Simulation summary

We ran r2SCAN on GdC2 in I4/mmm (remark: in its own antiferromagnetic order) and found that its magnetic moment is 0.0 μB per atom.